Formula, Space group, Method, Reflectance (450 nm) [%], Reflectance (550 nm) [%], Reflectance (633 nm) [%], Reflectance (650 nm) [%]
orthorhombic LaPd3Si, Imma, DFT (r2SCAN), 49, 53, 55, 56
cubic Al7La, Fm-3m, DFT (r2SCAN), 78, 73, 70, 70
tetragonal Ga3Ni4PdY2, P-4m2, DFT (r2SCAN), 56, 56, 59, 59
tetragonal AlB2Hf2Ru5, P4/mbm, DFT (r2SCAN), 46, 44, 41, 41
tetragonal GeLa2P3Pd4, P4mm, DFT (r2SCAN), 44, 46, 43, 43
cubic FeMn2V, F-43m, DFT (r2SCAN), 50, 49, 50, 49
orthorhombic GaPt2TiZn2, Pmc2_1, DFT (r2SCAN), 54, 53, 51, 52
orthorhombic B2Ti2V, Immm, DFT (r2SCAN), 47, 51, 51, 51
tetragonal AgHf8Zn3, P4/mmm, DFT (r2SCAN), 56, 52, 50, 51
InGa6Sn, Amm2, DFT (r2SCAN), 87, 84, 84, 84
tetragonal NpOS, P4/nmm, DFT (r2SCAN), 29, 29, 29, 29
orthorhombic In5Sc, Cmmm, DFT (r2SCAN), 75, 74, 76, 76
orthorhombic Li3Rh2Zn, Fddd, DFT (r2SCAN), 58, 58, 56, 55
orthorhombic CrFeHf, Imma, DFT (r2SCAN), 56, 59, 60, 60
Sr2PdH6, I4/mmm, DFT (r2SCAN), 22, 61, 63, 63
cubic PdRh2S4, Fd-3m, DFT (r2SCAN), 49, 44, 46, 46
La3Ir2, P-3m1, DFT (r2SCAN), 50, 47, 41, 39
tetragonal TaW, P4/nmm, DFT (r2SCAN), 52, 53, 56, 56
tetragonal Ga2Ir2Y, I4/mmm, DFT (r2SCAN), 51, 57, 56, 56
monoclinic Al5Ca2, C2/m, DFT (r2SCAN), 65, 63, 63, 63
Sc3IrGa2Al3, P-62m, DFT (r2SCAN), 48, 56, 53, 51
orthorhombic GaLaMg2, Cmcm, DFT (r2SCAN), 66, 64, 64, 65
orthorhombic Ge2HoPt, Immm, DFT (r2SCAN), 47, 47, 50, 50
tetragonal AgIn2Mg, I4/mmm, DFT (r2SCAN), 84, 84, 84, 85